Simulation summary

## monoclinic In4Co2Zr4Sb in P2/m, no. 10
r2SCAN meta-GGA results
largest atomic moment: 1.24 μB
magnetisation: 0.00 T
size of the spin polarisation at Fermi level: 0.00 %
lead of parallel spins over the best other order: -59 meV per magnetic atom

## orthorhombic CuGd3O6 in Amm2, no. 38
r2SCAN+U results
remark: the magnetic order is undecided
largest atomic moment: 6.86 μB
magnetisation: 0.57 T
lead of parallel spins over the best other order: -3 meV per magnetic atom

## Co4NiIr5 in Amm2
r2SCAN meta-GGA results
largest atomic moment: 2.19 μB
magnetisation: 1.08 T
size of the spin polarisation at Fermi level: 35 %
lead of parallel spins over the best other order: 81 meV per magnetic atom

## uraninite (UO2)
r2SCAN meta-GGA results
largest atomic moment: 1.66 μB
magnetisation: 0.00 T
lead of parallel spins over the best other order: -8 meV per magnetic atom
observed: ordered moment 1.78 μB (fluorite, single crystal, for U, 5 K, neutron diffraction)